Calculations on amorphous Ta52Ba19Ti17Ge12 oxide with r2SCAN+rVV10 (remark: a learned potential made the glass) yield a mean Born charge (Ba) of 2.89 e, a mean Born charge (Ge) of 3.81 e, a mean Born charge (O) of -2.33 e, a mean Born charge (Ta) of 5.82 e and a mean Born charge (Ti) of 4.91 e. With r2SCAN+rVV10, we obtain for amorphous silicon zirconium oxynitride (Si0.84Zr0.16O0.669N0.887) (remark: a learned potential made the glass) a mean Born charge (N) of -2.42 e, a mean Born charge (O) of -2.04 e, a mean Born charge (Si) of 3.31 e and a mean Born charge (Zr) of 4.56 e. Calculations on a-Al0.46Zr0.3Si0.15Hf0.09Ox with r2SCAN+rVV10 (remark: a learned potential made the glass) yield a mean Born charge (Al) of 2.93 e, a mean Born charge (Hf) of 4.82 e, a mean Born charge (O) of -2.10 e, a mean Born charge (Si) of 3.39 e and a mean Born charge (Zr) of 4.76 e. Calculations on a-Te0.5Ge0.26Se0.24 with r2SCAN+rVV10 (remark: a learned potential made the glass) yield a mean Born charge (Ge) of 2.24 e, a mean Born charge (Se) of -1.61 e and a mean Born charge (Te) of -0.40 e. With r2SCAN+rVV10, we obtain for a-Si0.62La0.38Ox (remark: a learned potential made the glass) a mean Born charge (La) of 3.99 e, a mean Born charge (O) of -1.95 e and a mean Born charge (Si) of 3.23 e. Calculations on amorphous Si93Zr7 oxide with r2SCAN+rVV10 (remark: a learned potential made the glass) yield a mean Born charge (O) of -1.66 e, a mean Born charge (Si) of 3.25 e and a mean Born charge (Zr) of 4.16 e. Calculations on a-Sn0.78Zn0.15Ga0.07Ox with r2SCAN+rVV10 (remark: a learned potential made the glass) yield a mean Born charge (Ga) of 3.08 e, a mean Born charge (O) of -2.07 e, a mean Born charge (Sn) of 4.10 e and a mean Born charge (Zn) of 2.25 e. With r2SCAN+rVV10, we obtain for a-Al0.57Zn0.37Si0.06Ox (remark: a learned potential made the glass) a mean Born charge (Al) of 2.72 e, a mean Born charge (O) of -1.86 e, a mean Born charge (Si) of 3.18 e and a mean Born charge (Zn) of 2.06 e.